First-principles data

r2SCAN predicts that Ti₄Ca₄O₁₁ (space group No. 1) has a magnetic moment of 1.98 μB/formula unit.
PBE gives PdIr₂Si (space group No. 140) a net magnetic moment per formula unit of 0.00 μB.
revTPSS predicts that MnCo2In (space group Fm-3m) (remark: other calculations of this phase find no net moment) has a net magnetic moment per formula unit of 4.74 μB.
r2SCAN gives Zr₂La₂O₅S₂ (space group No. 139) a net magnetic moment of 0.00 μB/formula unit.
r2SCAN+rVV10 predicts that VZn2 (space group I4/mmm) has a total spin moment of 0.00 μB/formula unit.
r2SCAN+rVV10 predicts that InAs (space group No. 136) has a net moment of 0.00 μB per formula unit.
PBEsol predicts that Ni₃N (space group No. 187) (remark: another spin order may be lower) has a magnetic moment of 0.56 μB/formula unit.
r2SCAN predicts that MnFeCo2P2 (space group Pmc21) has a net magnetic moment of 5.15 μB per formula unit.
r2SCAN+rVV10 gives Rb2Te (space group P6222) a magnetic moment of 0.00 μB/formula unit.
r2SCAN+U+rVV10 predicts that MnC₂O₄·2H₂O (space group No. 15) has a total magnetic moment of 0.00 μB/formula unit.
r2SCAN predicts that Pt₃Ru₂ (space group No. 166) has a net magnetic moment of 0.00 μB per formula unit.
r2SCAN predicts that In₉Zn₄La₁₁ (space group No. 65) has a net magnetic moment of 1.84 μB/formula unit.
r2SCAN predicts that GaCo₂Ti₂ (space group No. 127) has a magnetic moment per formula unit of 0.00 μB.
r2SCAN predicts that CuLiRbPO₄ (space group No. 145) has a total magnetic moment per formula unit of 0.00 μB.
r2SCAN+U+rVV10 gives CoCu₂SbO₅ (space group No. 15) (remark: the magnetic order is undecided) a magnetic moment per formula unit of 0.00 μB.
PBE predicts that NiCoFe₂ (space group No. 47) has a magnetic moment of 7.2 μB/formula unit.
r2SCAN gives Zr₃B₂S₂ (space group No. 187) a net magnetic moment of 0.00 μB per formula unit.
r2SCAN+rVV10 gives TbCsO₂ (space group No. 194) (remark: 4f moments left out) a magnetic moment of 0.00 μB per formula unit.
r2SCANh predicts that CsNaMoO4 (space group P3) has a total magnetic moment of 0.00 μB per formula unit.
r2SCAN predicts that Al₄NiCu₃Se₈ (space group No. 81) has a net magnetic moment of 0.00 μB/formula unit.
r2SCAN predicts that Ta₃₂BeSr₇O₈₈ (space group No. 1) has a net magnetic moment per formula unit of 0.00 μB.
PBE gives zircon-type VGdO₄ a magnetic moment of 0.00 μB/formula unit.
r2SCAN predicts that ScAuGe (space group P-6m2) has a total spin moment per formula unit of 0.00 μB.
r2SCAN predicts that W2Fe3Pt4 (space group C2/m) has a net moment of 7.02 μB per formula unit.
r2SCAN predicts that Ti₄InN₃ (space group No. 194) has a net moment of 0.00 μB per formula unit.
WC predicts that Fe₂PdPt (space group No. 47) (remark: another spin order may be lower) has a total spin moment of 6.60 μB per formula unit.
r2SCAN predicts that ScCrO4 (space group I41/a) has a magnetic moment of 1.00 μB/formula unit.
r2SCAN+rVV10 predicts that Sb₂Se₂S (space group No. 166) has a magnetic moment of 0.00 μB/formula unit.
PBE predicts that TiBe₂N₂ (space group No. 194) has a net magnetic moment of 0.00 μB per formula unit.
r2SCAN gives RuRe₅N₂ (space group No. 26) a magnetic moment of 0.00 μB per formula unit.
r2SCAN+rVV10 predicts that CdCaI₄ (space group No. 8) has a total spin moment of 0.00 μB per formula unit.
r2SCAN predicts that Rh₅Sc₂GeB₂ (space group No. 127) has a total spin moment of 0.00 μB/formula unit.